DFT results

Formula, Symmetry, Theory, Top of the phonon spectrum by r2SCAN [cm⁻¹], Lowest phonon among the waves that double the cell (negative if imaginary) by r2SCAN [cm⁻¹], Ratio of the lowest phonon gap's upper edge to its lower (1 if there is no gap) by r2SCAN, Harmonic heat capacity per volume at 298 K by r2SCAN [MJ/(m³·K)]
CaNiBN, P4/nmm, "r2SCAN, harmonic", 1281, 72, 1.22, 2.729